Simulation summary

According to r2SCAN+rVV10, cubic Sn3Bi4 [P-43m] has a 5s orbital population per Sn atom (occupied states) of 1.5, a centre of gravity of the occupied Sn 5s states with respect to the top of the valence band of -7.01 eV, a 5p orbital population per Sn atom (occupied states) of 2.5, a 6s orbital population per Bi atom (occupied states) of 1.8, a centre of gravity of the occupied Bi 6s states with respect to the top of the valence band of -10.58 eV and a 6p orbital population per Bi atom (occupied states) of 3.2. At the r2SCAN meta-GGA level, orthorhombic gallium (Ga) [Cmcm] shows a 4s orbital population per Ga atom (occupied states) of 1.1, a mean energy of the filled gallium 4s states measured from the Fermi level of -5.74 eV, a 4p orbital population per Ga atom (occupied states) of 1.8 and a mean energy of the filled gallium 4p states measured from the Fermi level of -4.25 eV. According to r2SCAN+U, orthorhombic Sr3Fe2CmO8 [Amm2] has a 2p orbital population per O atom (occupied states) of 5.1 and a centre of gravity of the occupied O 2p states with respect to the top of the valence band of -2.60 eV. According to r2SCAN meta-GGA, hexagonal LuNbB4 [P6/mmm] has a 5d orbital population per Lu atom (occupied states) of 2.3, a mean energy of the filled lutetium 5d states measured from the Fermi level of -3.92 eV, a 4f orbital population per Lu atom (occupied states) of 14, a mean energy of the filled lutetium 4f states measured from the Fermi level of -4.20 eV, a 4d orbital population per Nb atom (occupied states) of 4.0 and a mean energy of the filled niobium 4d states measured from the Fermi level of -4.15 eV. At the r2SCAN+U level, monoclinic U2CmO6 [Cc] shows a 6d orbital population per U atom (occupied states) of 1.4, a centre of gravity of the occupied U 6d states with respect to the top of the valence band of -5.42 eV, a 5f orbital population per U atom (occupied states) of 2.6, a centre of gravity of the occupied U 5f states with respect to the top of the valence band of -2.09 eV, a Cm 6d electron count per atom (filled states) of 1.1 and a mean energy of filled Cm 6d states referenced to the top of the valence band of -4.72 eV. At the r2SCAN meta-GGA level, orthorhombic CrPd5Au6 [Immm] shows a 3d orbital population per Cr atom (occupied states) of 4.9, a mean energy of the filled chromium 3d states measured from the Fermi level of -1.44 eV, a 4d orbital population per Pd atom (occupied states) of 9.4, a mean energy of the filled palladium 4d states measured from the Fermi level of -2.13 eV, a 5d orbital population per Au atom (occupied states) of 9.7 and a mean energy of the filled gold 5d states measured from the Fermi level of -4.23 eV. At the r2SCAN meta-GGA level, wurtzstannite Cu2HgGeS4 shows a 4p orbital population per Ge atom (occupied states) of 2.2, a 3p orbital population per S atom (occupied states) of 4.8 and a centre of gravity of the occupied S 3p states with respect to the top of the valence band of -4.14 eV. According to r2SCAN meta-GGA, Zr2V3Ge4 [P21/c] has a 4d orbital population per Zr atom (occupied states) of 3.2, a mean energy of the filled zirconium 4d states measured from the Fermi level of -2.70 eV, a 3d orbital population per V atom (occupied states) of 4.0, a mean energy of the filled vanadium 3d states measured from the Fermi level of -2.01 eV, a 4s orbital population per Ge atom (occupied states) of 1.3 and a mean energy of the filled germanium 4s states measured from the Fermi level of -9.70 eV.